Computed values

compound, symmetry, functional, conventional cell volume [Å³], number of atoms in the cell, volume per atom [Å³]
cubic In₄SbP₃, "P4̄3m, cubic", DFT (PBEsol), 220.5, 8, 27.57